At the BEEF-vdW, on RPBE's structures level, the (112) face of Nb2PdSn (Immm) shows an E_ads(C) from BEEF-vdW of 2.03 eV, an E_ads of CH3 (BEEF-vdW) of 0.20 eV and a BEEF-vdW adsorption energy difference E_ads(C) − E_ads(CH3) of 1.83 eV.